crystal, symmetry, theory, result
Mn2SnS6, C2/m, r2SCAN+rVV10 shifted to the HSE06 gap, b-axis refractive index at 589 nm 4.12; refractive index at 37° from [001] at a wavelength of 589 nm 3.74; 589 nm refractive index along an indicatrix axis inclined at 53° to a 4.72
rhombohedral SrLaAsTe, R3m, r2SCAN+rVV10 shifted to the HSE06 gap, n(E ⊥ c) at 589 nm 3.57; real part of the refractive index for E ∥ c at 589 nm 3.55
wurtzite BeS, -, r2SCAN shifted to the HSE06 gap, n(E ⊥ c) at 589 nm 2.27; real part of the refractive index for E ∥ c at 589 nm 2.29
CsRb2BO3, Pmmn, r2SCAN shifted to the HSE06 gap, RI at 589 nm (along a) 1.68; b-axis refractive index at 589 nm 1.64; real part of the refractive index for E ∥ c at 589 nm 1.70
EuHfO3, Imma, r2SCAN shifted to the HSE06 gap, RI at 589 nm (along a) 2.28; b-axis refractive index at 589 nm 2.27; real part of the refractive index for E ∥ c at 589 nm 2.32
rhombohedral Tl₂SrSnO₆, R3, r2SCAN shifted to the HSE06 gap, n(E ⊥ c) at 589 nm 2.53; real part of the refractive index for E ∥ c at 589 nm 2.63
triclinic C₁₆H₂₈Cu₄I₄N₄O₂S₂, P-1, r2SCAN+rVV10 shifted to the HSE06 gap, 589 nm refractive index along an indicatrix axis inclined at 20° to a 1.81; refractive index at 39° from [001] at a wavelength of 589 nm 1.88; n(589 nm) at 18° from the b axis 1.92
monoclinic RbClF₄, C2/c, r2SCAN shifted to the HSE06 gap, refractive index at 3° from [001] at a wavelength of 589 nm 1.56; b-axis refractive index at 589 nm 1.59; n(589 nm) nearly ⊥ bc 1.76